DFT results

Pd2LaSr2 (P4/mbm, no. 127) by r²SCAN → hull distance 93 meV atom⁻¹, cohesive energy (E_coh) 3.67 eV atom⁻¹, DOS(EF) 0.72 per eV per atom, Sommerfeld parameter γ from the bare DOS at EF 8.55 mJ/(mol K²), mass density 6.01 g/cm³
Ni10LaBa (Pmmm, no. 47) by r²SCAN → hull distance 65 meV atom⁻¹, cohesive energy (E_coh) 4.43 eV atom⁻¹, DOS(EF) 0.71 per eV per atom, Sommerfeld parameter γ from the bare DOS at EF 20.2 mJ/(mol K²), mass density 8.29 g/cm³
MgCuAu2 (Fm-3m) by r²SCAN → hull distance 23 meV atom⁻¹, cohesive energy (E_coh) 3.45 eV atom⁻¹, DOS(EF) 0.27 per eV per atom, Sommerfeld parameter γ from the bare DOS at EF 2.56 mJ/(mol K²), mass density 12.65 g/cm³, formation energy E_f calculated with spin–orbit coupling (SOC) -0.340 eV atom⁻¹
Pt4Sr3Sb4 (Immm, no. 71) by r²SCAN+rVV10 → hull distance 34 meV atom⁻¹, cohesive energy (E_coh) 4.70 eV atom⁻¹, DOS(EF) 0.46 per eV per atom, Sommerfeld parameter γ from the bare DOS at EF 11.9 mJ/(mol K²), mass density 9.21 g/cm³, formation energy E_f calculated with spin–orbit coupling (SOC) -0.897 eV atom⁻¹
ordered Au2Ga0.5Al0.5 (P21/c, no. 14) by r²SCAN → hull distance 65 meV atom⁻¹, cohesive energy (E_coh) 3.53 eV atom⁻¹, DOS(EF) 0.29 per eV per atom, Sommerfeld parameter γ from the bare DOS at EF 2.04 mJ/(mol K²), mass density 13.94 g/cm³, formation energy E_f calculated with spin–orbit coupling (SOC) -0.187 eV atom⁻¹
Ru3Ta (R-3m, no. 166) by r²SCAN → hull distance 67 meV atom⁻¹, cohesive energy (E_coh) 6.91 eV atom⁻¹, DOS(EF) 1.09 per eV per atom, Sommerfeld parameter γ from the bare DOS at EF 10.24 mJ/(mol K²), mass density 13.85 g/cm³, formation energy E_f calculated with spin–orbit coupling (SOC) -0.205 eV atom⁻¹
La3PtAg2 (Cmmm) by r²SCAN → hull distance 44 meV atom⁻¹, cohesive energy (E_coh) 4.44 eV atom⁻¹, DOS(EF) 0.85 per eV per atom, Sommerfeld parameter γ from the bare DOS at EF 12.00 mJ/(mol K²), mass density 8.65 g/cm³, formation energy E_f calculated with spin–orbit coupling (SOC) -0.566 eV atom⁻¹
Co5Cr (Cm, no. 8) by r²SCAN → hull distance 175 meV atom⁻¹, cohesive energy (E_coh) 4.35 eV atom⁻¹, DOS(EF) 0.88 per eV per atom, Sommerfeld parameter γ from the bare DOS at EF 12.48 mJ/(mol K²), mass density 8.81 g/cm³
Ti2PS (R3m, no. 160) by r²SCAN → hull distance 120 meV atom⁻¹, cohesive energy (E_coh) 5.29 eV atom⁻¹, DOS(EF) 0.73 per eV per atom, Sommerfeld parameter γ from the bare DOS at EF 6.84 mJ/(mol K²), mass density 4.27 g/cm³
AlZn6Mn2 (Fmmm, no. 69) by r²SCAN → hull distance 28 meV atom⁻¹, cohesive energy (E_coh) 2.19 eV atom⁻¹, DOS(EF) 0.39 per eV per atom, Sommerfeld parameter γ from the bare DOS at EF 8.37 mJ/(mol K²), mass density 6.98 g/cm³
EuNi2Si2N (I4/mmm) by r²SCAN → hull distance 6 meV atom⁻¹, cohesive energy (E_coh) 5.16 eV atom⁻¹, DOS(EF) 0.36 per eV per atom, Sommerfeld parameter γ from the bare DOS at EF 5.16 mJ/(mol K²), mass density 6.70 g/cm³
Cu2CaSi (Cmcm, no. 63) by r²SCAN → hull distance 51 meV atom⁻¹, cohesive energy (E_coh) 3.93 eV atom⁻¹, DOS(EF) 0.41 per eV per atom, Sommerfeld parameter γ from the bare DOS at EF 3.84 mJ/(mol K²), mass density 4.62 g/cm³